According to DFT-r2SCAN, Zn₃W₂Y₄C₃ in #15 has an energy above hull of 51 meV/atom, a cohesive energy of 5.35 eV/atom, a states at Fermi level of 0.45 per eV per atom, an unenhanced Sommerfeld coefficient of 12.6 mJ/(mol K²), a density of 7.63 g/cm³ and a formation energy with spin-orbit coupling of -0.375 eV/atom. At the DFT-r2SCAN level, Ir₄MgCa₂Ge₃ in #115 shows an energy above hull of 0.0 meV/atom, a cohesive energy of 5.28 eV/atom, a states at Fermi level of 0.34 per eV per atom, an unenhanced Sommerfeld coefficient of 8.0 mJ/(mol K²), a density of 10 g/cm³ and a formation energy with spin-orbit coupling of -0.652 eV/atom. At the DFT-r2SCAN level, Sn₃Zn₃Ba in #166 shows an energy above hull of 125 meV/atom, a cohesive energy of 2.54 eV/atom, a states at Fermi level of 0.37 per eV per atom, an unenhanced Sommerfeld coefficient of 6.09 mJ/(mol K²), a density of 6.24 g/cm³ and a formation energy with spin-orbit coupling of -0.219 eV/atom. According to DFT-r2SCAN, Ag₂Mg₆Sr in #123 has an energy above hull of 36 meV/atom, a cohesive energy of 2.10 eV/atom, a states at Fermi level of 0.44 per eV per atom, an unenhanced Sommerfeld coefficient of 9.27 mJ/(mol K²) and a density of 3.47 g/cm³. According to r2SCAN+rVV10, La₄P₃Se in #65 has an energy above hull of 0.0 meV/atom, a cohesive energy of 5.78 eV/atom, a states at Fermi level of 0.25 per eV per atom, an unenhanced Sommerfeld coefficient of 4.64 mJ/(mol K²) and a density of 5.45 g/cm³. At the DFT-r2SCAN level, Sc₅SiSe₄ in #87 shows an energy above hull of 4 meV/atom, a cohesive energy of 5.16 eV/atom, a states at Fermi level of 0.48 per eV per atom, an unenhanced Sommerfeld coefficient of 11.3 mJ/(mol K²) and a density of 4.61 g/cm³. According to DFT-r2SCAN, Ag₂YCa₂ in #127 has an energy above hull of 47 meV/atom, a cohesive energy of 3.03 eV/atom, a states at Fermi level of 0.53 per eV per atom, an unenhanced Sommerfeld coefficient of 6.30 mJ/(mol K²) and a density of 4.60 g/cm³. According to DFT-r2SCAN, Cr₃Sc₂Ge₄ in #14 has an energy above hull of 0.0 meV/atom, a cohesive energy of 4.24 eV/atom, a states at Fermi level of 0.50 per eV per atom, an unenhanced Sommerfeld coefficient of 10.53 mJ/(mol K²) and a density of 6.01 g/cm³. According to DFT-r2SCAN, YScAu6 in Pmm2 has an energy above hull of 13 meV/atom, a cohesive energy of 4.30 eV/atom, a states at Fermi level of 0.37 per eV per atom, an unenhanced Sommerfeld coefficient of 6.88 mJ/(mol K²), a density of 14.45 g/cm³ and a formation energy with spin-orbit coupling of -0.720 eV/atom. At the DFT-r2SCAN level, Au₃Cu₂Ta in #123 shows an energy above hull of 39 meV/atom, a cohesive energy of 4.38 eV/atom, a states at Fermi level of 0.49 per eV per atom, an unenhanced Sommerfeld coefficient of 6.96 mJ/(mol K²), a density of 16.11 g/cm³ and a formation energy with spin-orbit coupling of -0.066 eV/atom. At the DFT-r2SCAN level, Zn₃MgBa in #131 shows an energy above hull of 64 meV/atom, a cohesive energy of 1.78 eV/atom, a states at Fermi level of 0.61 per eV per atom, an unenhanced Sommerfeld coefficient of 7.20 mJ/(mol K²) and a density of 5.00 g/cm³. According to DFT-r2SCAN, AlNi₅As₂ in #71 has an energy above hull of 67 meV/atom, a cohesive energy of 4.39 eV/atom, a states at Fermi level of 0.69 per eV per atom, an unenhanced Sommerfeld coefficient of 13.04 mJ/(mol K²) and a density of 7.76 g/cm³. At the DFT-r2SCAN level, Au₃CuLa₄ in #25 shows an energy above hull of 11 meV/atom, a cohesive energy of 4.44 eV/atom, a states at Fermi level of 0.64 per eV per atom, an unenhanced Sommerfeld coefficient of 12.08 mJ/(mol K²), a density of 9.24 g/cm³ and a formation energy with spin-orbit coupling of -0.730 eV/atom. At the r2SCAN+rVV10 level, La2Ce2C2Br5 in C2/m shows an energy above hull of 0.0 meV/atom, a cohesive energy of 5.28 eV/atom, a states at Fermi level of 0.20 per eV per atom, an unenhanced Sommerfeld coefficient of 5.1 mJ/(mol K²) and a density of 5.58 g/cm³. According to DFT-r2SCAN, In₃NiY₂ in #25 has an energy above hull of 87 meV/atom, a cohesive energy of 3.86 eV/atom, a states at Fermi level of 0.55 per eV per atom, an unenhanced Sommerfeld coefficient of 7.74 mJ/(mol K²) and a density of 6.91 g/cm³. According to DFT-r2SCAN, Au₂CaSr in #38 has an energy above hull of 18 meV/atom, a cohesive energy of 3.50 eV/atom, a states at Fermi level of 0.63 per eV per atom, an unenhanced Sommerfeld coefficient of 5.96 mJ/(mol K²), a density of 7.91 g/cm³ and a formation energy with spin-orbit coupling of -0.820 eV/atom. At the r2SCAN+rVV10 level, TiBeNaTe₃ in #11 shows an energy above hull of 55 meV/atom, a cohesive energy of 3.66 eV/atom, a states at Fermi level of 0.15 per eV per atom, an unenhanced Sommerfeld coefficient of 2.04 mJ/(mol K²), a density of 4.89 g/cm³ and a formation energy with spin-orbit coupling of -0.743 eV/atom. At the DFT-r2SCAN level, Ni₂GdGeSi in #107 shows an energy above hull of 0.0 meV/atom, a cohesive energy of 5.14 eV/atom, a states at Fermi level of 0.66 per eV per atom, an unenhanced Sommerfeld coefficient of 7.75 mJ/(mol K²) and a density of 8.02 g/cm³. At the DFT-r2SCAN level, NiMoB₂ in #62 shows an energy above hull of 21 meV/atom, a cohesive energy of 6.06 eV/atom, a states at Fermi level of 0.23 per eV per atom, an unenhanced Sommerfeld coefficient of 2.20 mJ/(mol K²) and a density of 7.93 g/cm³. According to DFT-r2SCAN, Ca14Si19 in R-3c has an energy above hull of 3 meV/atom, a cohesive energy of 4.10 eV/atom, a states at Fermi level of 0.22 per eV per atom, an unenhanced Sommerfeld coefficient of 16.8 mJ/(mol K²) and a density of 2.46 g/cm³. At the DFT-r2SCAN level, AlZn₅Ca₆ in #65 shows an energy above hull of 33 meV/atom, a cohesive energy of 2.18 eV/atom, a states at Fermi level of 0.60 per eV per atom, an unenhanced Sommerfeld coefficient of 17.2 mJ/(mol K²) and a density of 3.34 g/cm³. According to DFT-r2SCAN, Sr2PdCuAs2 in P-6m2 has an energy above hull of 0.0 meV/atom, a cohesive energy of 3.91 eV/atom, a states at Fermi level of 0.21 per eV per atom, an unenhanced Sommerfeld coefficient of 3.00 mJ/(mol K²) and a density of 5.94 g/cm³. At the DFT-r2SCAN level, Ba6IrPdAu2 in R3 shows an energy above hull of 49 meV/atom, a cohesive energy of 3.51 eV/atom, a states at Fermi level of 0.69 per eV per atom, an unenhanced Sommerfeld coefficient of 16.3 mJ/(mol K²), a density of 6.13 g/cm³ and a formation energy with spin-orbit coupling of -0.459 eV/atom. According to r2SCAN+rVV10, Tc₂YO₈ in #164 has an energy above hull of 18 meV/atom, a cohesive energy of 5.72 eV/atom, a states at Fermi level of 0.44 per eV per atom, an unenhanced Sommerfeld coefficient of 11.6 mJ/(mol K²) and a density of 4.19 g/cm³. According to DFT-r2SCAN, CoNb₄As in #124 has an energy above hull of 74 meV/atom, a cohesive energy of 5.86 eV/atom, a states at Fermi level of 0.54 per eV per atom, an unenhanced Sommerfeld coefficient of 7.62 mJ/(mol K²) and a density of 8.58 g/cm³. According to DFT-r2SCAN, LaRuIrP2 in P4/nmm has an energy above hull of 0.0 meV/atom, a cohesive energy of 5.99 eV/atom, a states at Fermi level of 0.29 per eV per atom, an unenhanced Sommerfeld coefficient of 3.40 mJ/(mol K²), a density of 9.66 g/cm³ and a formation energy with spin-orbit coupling of -1.158 eV/atom. At the DFT-r2SCAN level, Ru₄Zr₃Sc in #166 shows an energy above hull of 0.0 meV/atom, a cohesive energy of 6.52 eV/atom, a states at Fermi level of 0.26 per eV per atom, an unenhanced Sommerfeld coefficient of 4.96 mJ/(mol K²) and a density of 8.78 g/cm³. According to DFT-r2SCAN, Y6AgIn in I4/mmm has an energy above hull of 41 meV/atom, a cohesive energy of 3.98 eV/atom, a states at Fermi level of 0.53 per eV per atom, an unenhanced Sommerfeld coefficient of 9.92 mJ/(mol K²) and a density of 5.35 g/cm³. At the DFT-r2SCAN level, TiNp₃Na₄S₈ in #166 shows an energy above hull of 30 meV/atom, a cohesive energy of 4.67 eV/atom, a states at Fermi level of 0.05 per eV per atom, an unenhanced Sommerfeld coefficient of 2.1 mJ/(mol K²), a density of 5.06 g/cm³ and a formation energy with spin-orbit coupling of -1.781 eV/atom. At the DFT-r2SCAN level, Zr2CoNi in P21/m shows an energy above hull of 57 meV/atom, a cohesive energy of 5.52 eV/atom, a states at Fermi level of 0.86 per eV per atom, an unenhanced Sommerfeld coefficient of 8.08 mJ/(mol K²) and a density of 7.62 g/cm³. According to DFT-r2SCAN, Zn₂IrMg₄ in #166 has an energy above hull of 85 meV/atom, a cohesive energy of 2.63 eV/atom, a states at Fermi level of 0.24 per eV per atom, an unenhanced Sommerfeld coefficient of 3.92 mJ/(mol K²), a density of 5.59 g/cm³ and a formation energy with spin-orbit coupling of -0.209 eV/atom. According to DFT-r2SCAN, V₂Nb₄C₃P₃ in #15 has an energy above hull of 55 meV/atom, a cohesive energy of 6.50 eV/atom, a states at Fermi level of 0.39 per eV per atom, an unenhanced Sommerfeld coefficient of 11.0 mJ/(mol K²) and a density of 6.50 g/cm³.